Q: What does HSE06 give for CaV2O6 (C2/m)?
A: The volume of the unit cell is 272.6 Å³ and the number of atoms in the cell is 18.

Task: estimate the PET-OMAD-S (machine-learned potential) result for Sc₄As₃S (No. 65).
Answer: unit cell volume 306.9 Å³, number of formula units Z 2 and volume per atom 19.18 Å³

Q: What does r²SCAN give for AlNaGe₂As₄ (No. 82)?
A: The unit cell volume (Z = 2) is 393.0 Å³.

Task: estimate the MACE-MPA-0+D3(BJ) (machine-learned potential) result for the cadmium sulfide CdS (No. 194).
Answer: unit-cell volume (Z = 2) 80.51 Å³

Task: estimate the PET-OMat-S (machine-learned potential) result for Ni₆PGa₂ (No. 189).
Answer: conventional cell volume (Z = 1) 105.7 Å³

Q: What does LDA give for Ga₄TeSeS₂ (No. 156)?
A: The unit cell volume is 187.1 Å³ and the number of formula units Z is 1.

Q: What does PET-OMat-S (machine-learned potential) give for intermetallic NbWMo (No. 42)?
A: The cell volume is 199.9 Å³, the number of formula units Z is 4 and the volume per atom is 16.66 Å³.

Q: What does PET-OMAD-S+D3(BJ) (machine-learned potential) give for the indium gallium aluminum antimonide InGaAl₂Sb₄ (No. 115)?
A: The volume of the unit cell is 233.7 Å³ and the number of formula units Z is 1.

Task: estimate the r²SCAN+U result for the manganese chromium chloride Mn₂CrCl₆ (No. 58).
Answer: unit cell volume 408.4 Å³ and number of atoms in the cell 18

Task: estimate the r²SCAN result for intermetallic DyPdGa₂ (No. 63).
Answer: cell volume 291.0 Å³ and number of atoms in the cell 16

Q: What does r²SCAN give for W₃Nb₂C₂N₃ (No. 187)?
A: The volume of the conventional unit cell (Z = 1) is 106.2 Å³.

Q: What does r²SCAN give for the manganese gallium antimonide Mn₄GaSb (No. 187)?
A: The unit cell volume is 95.82 Å³, the number of atoms in the cell is 6 and the volume per atom is 15.97 Å³.

Q: What does r²SCAN+rVV10 give for AuSbTe (No. 156)?
A: The cell volume is 75.72 Å³ and the number of atoms in the cell is 3.

Task: estimate the PBEsol result for the niobium ruthenium oxide NbRuO₄ (No. 65).
Answer: unit cell volume 132.4 Å³, number of formula units Z 2 and volume per atom 11.03 Å³

Task: estimate the r²SCAN result for Ti3Ta6MoW2 (Immm).
Answer: conventional cell volume (24 atoms) 411.8 Å³

Q: What does r²SCAN0 give for the barium silver tin sulfide BaAg₂SnS₄ (No. 23)?
A: The volume of the unit cell (16 atoms) is 404.2 Å³.

Q: What does r²SCAN give for Sr2ScPd4Ga3 (P-4m2)?
A: The conventional cell volume (Z = 1) is 205.8 Å³.

Task: estimate the GFN1-xTB (tight binding) result for Al₂Ga₂SbAs₃ (No. 42).
Answer: volume of the conventional unit cell 763.7 Å³ and number of atoms in the cell 32

Task: estimate the PBEsol result for intermetallic MgPd₅ (No. 155).
Answer: cell volume (hexagonal axes) 266.3 Å³ and number of formula units Z 3

Q: What does optB88-vdW give for intermetallic CoCuAl₂ (No. 225)?
A: The conventional cell volume (16 atoms) is 201.8 Å³.

Task: estimate the r²SCAN result for the silver copper oxide Ag₂Cu₇O₈ (No. 10).
Answer: volume of the unit cell 219.6 Å³, number of formula units Z 1 and volume per atom 12.92 Å³

Task: estimate the LDA result for Al₂In₃P₂Sb₃ (No. 160).
Answer: unit cell volume (hexagonal axes) 837.3 Å³ and number of atoms in the cell 30

Q: What does HSE06 give for the calcium manganese chloride CaMnCl₆ (No. 148)?
A: The cell volume V (hexagonal axes, Z = 3) is 591.6 Å³.

Task: estimate the CHGNet 0.3.0 (machine-learned potential) result for the copper oxide Cu₃O₄ (No. 227).
Answer: unit-cell volume (Z = 8) 574.5 Å³ and volume per atom 10.26 Å³